Computed values

Q: What does PBEsol+U give for Co2CdO3 (C2/m, No. 12)?
A: The total magnetic moment is 0.00 μB/formula unit.

Q: What does RPBE give for Ti2MnCdO6 (R3, No. 146) (remark: another spin order may be lower)?
A: The total magnetic moment is 5.0 μB/formula unit.